[GGA-PBEsol] RuRh3 in I4/mmm, No. 139: θ_D from elastic constants = 541.3 K; vs measured: Rh0.75Ru0.25 (alloy, Fm-3m): Debye temperature = 396.9 K (calorimetric, from 1.4 to 4.2 K data, low-temperature specific heat)
[r²SCAN] La2Rh in Cmcm, No. 63: interband contribution to ε_2 at 0.5 eV = 93, interband contribution to ε_2 at 0.75 eV = 60, interband contribution to ε_2 at 1 eV = 38, interband contribution to ε_2 at 1.25 eV = 27, interband contribution to ε_2 at 1.5 eV = 22, interband contribution to ε_2 at 2 eV = 15
[r2SCAN+rVV10] C10H4F4O2 in P-1, No. 2: formation energy = -0.27 eV/atom
[MACE-MPA-0+D3(BJ) (machine-learned potential)] MgNb2S4 in Pnnm, No. 58, neutral niobium antisite on the magnesium site, relative to the pure elements, supercell of 28 atoms: defect formation enthalpy ΔH_f = 1.41 eV
[r²SCAN] Sc2MnGeSi in C2/m, No. 12: total magnetic moment per atom = 0.00 μB per atom
[r2SCAN+U shifted to the HSE06 gap] CaCo(AsO4)(OH) in P212121: lowest photon energy with direct absorption coefficient α_dir ≥ 1 μm⁻¹ = 4.75 eV, calculated E_onset − E_g = 0.74 eV, lowest photon energy with direct absorption coefficient α_dir ≥ 10 μm⁻¹ = 5.80 eV, direct-transition absorption coefficient α(589 nm) = 0.00 per μm, ideal solar cell efficiency for a 0.5 μm thick absorber with direct absorption only = 0.0 %
[GGA-PBEsol] SrCa4CdSe6 in C2/m, No. 12, (010) in-plane biaxial strain of -3.6%, no out-of-plane cell relaxation: lowest optical phonon frequency at Γ (imaginary shown as negative) = 60.51 cm⁻¹, ⟨ε_∞⟩ = 6.533, polarization-averaged long-wavelength refractive index = 2.556
[r²SCAN] Mn3PdS6 in R-3: total magnetic moment per atom = 0.00 μB per atom
[r²SCAN] CaRh4Sn6 in I-42m: ε′(633 nm) = 17, imaginary part of the dielectric function at 633 nm = 20
[r2SCAN+U] InMoO4 in P21/c, at 300 K: lattice thermal conductivity = 5.6 W m⁻¹ K⁻¹, lattice thermal conductivity κ_pure of isotopically pure material = 5.7 W m⁻¹ K⁻¹, lattice thermal conductivity κ_L for 100 nm grains = 4.0 W m⁻¹ K⁻¹, lattice heat diffusivity = 2.1 mm²/s, isochoric volumetric heat capacity = 2.63 MJ/(m³ K), anharmonic linewidth/frequency (heat-capacity-weighted, %) = 1.7
[GGA-PBEsol] Au2CuIn in P4/mmm, No. 123: lowest optical phonon frequency at Γ (imaginary shown as negative) = 50.59 cm⁻¹, refractive index at a wavelength of 589 nm = 1.621, imaginary part of the refractive index at 193 nm = 1.664
[r2SCAN+rVV10 shifted to the HSE06 gap] GdYBr6 in C2: static index of refraction (electronic only) = 1.83, optical dielectric constant = 3.36, refractive index at a wavelength of 589 nm = 1.87, optical birefringence (λ → ∞) = 0.028, birefringence Δn at 589 nm = 0.032, Abbe value = 31
[BEEF-vdW] Ca3Ag2Ge4 in C2/m, (010) surface, 6.5 Å film: calculated bandgap = 0.00 eV
[r²SCAN] Ba2GaNpO6 in Fm-3m, No. 225: site-projected magnetic moment of Np = 1.80 μB, site-projected magnetic moment of O = -0.03 μB
[a learned potential] amorphous Si–Se (18 at.% Si and 82 at.% Se): ρ_mass = 3.554 g cm⁻³, atomic number density = 30.661 atoms/nm³, ⟨r⟩ = 2.363
[r²SCAN] CaAgAuIn in F-43m: unscreened plasma frequency = 6.62 eV, v_F,rms = 9.81 ×10⁵ m/s, product of resistivity and mean free path = 11.5 ×10⁻¹⁶ Ω m²